CrNi3 [Pmmm, #47] | DFT-LDA | M_tot 0.00 μB per formula unit
MnPd2PtNi4 [P4/mmm, #123] | HSE (remark: another spin order may be lower) | magnetic moment 8.40 μB per formula unit
BiTiSbO6 [P312, #149] | r2SCAN+rVV10 | magnetic moment per formula unit 0.00 μB
BaFe2HfO6 [R32] | WC (remark: another spin order may be lower) | net moment 6.07 μB/formula unit
UCoIr5Zn [P4/mmm, #123] | GGA-PBE | total magnetic moment 0.00 μB/formula unit
KAlF4 [P4/mbm] | r²SCAN | magnetic moment 0.00 μB per formula unit
HfCoSi [F-43m, #216] | GGA-PBE (remark: another spin order may be lower) | total spin moment 0.82 μB per formula unit
POF2 [P21, #4] | r2SCAN+D4 | total spin moment 0.00 μB per formula unit
HfSnO4 [Pnc2, #30] | HSE | net magnetic moment 0.00 μB per formula unit
FeTaS4 [P-6m2, #187] | GGA-PBE (remark: another spin order may be lower) | M_tot 1.41 μB per formula unit
MgCo6Si6 [P6/mmm] | GGA-PBE | total spin moment 0.00 μB per formula unit
antiperovskite Ti3AlN | r²SCAN | net magnetic moment 0.00 μB/formula unit
CrFeF6 [R-3, #148] | mTASK (remark: not the ground state) | magnetic moment 8.0 μB per formula unit
Mg3CdGa8Sn4N16 [I-4m2, #119] | r2SCANh | magnetic moment per formula unit 0.00 μB
CdCl [Immm] | r2SCAN+rVV10 | total magnetic moment per formula unit 0.00 μB
copper diarsenate (Cu2As2O7) [C2/c, #15] | r²SCAN | total spin moment 0.00 μB per formula unit
VS [P42/mcm] | r2SCAN+rVV10 | total magnetic moment per formula unit 0.00 μB
GdFe2 [Fd-3m, #227] | HSE (remark: not the ground state) | net moment per formula unit 11.21 μB
Sr3Zr2RuO9 [P4/mmm] | GGA-PBEsol (remark: another spin order may be lower) | total spin moment per formula unit 1.86 μB
Sr2CuWO6 [I4/m] | GGA-PBE | net magnetic moment 0.00 μB per formula unit
lithium aluminum diselenide (LiAlSe2) [I-42d, #122] | r2SCAN+rVV10 | magnetic moment 0.00 μB per formula unit
Rb2Cu2NpTe4 [C2/m] | r2SCAN+rVV10 | net moment per formula unit 0.00 μB
CoCr2TiSe6 [R3, #146] | r²SCAN (remark: another spin order may be lower) | total spin moment 3.00 μB per formula unit
GdY5 [Pm, #6] | r²SCAN (remark: another spin order may be lower) | net magnetic moment 11.03 μB/formula unit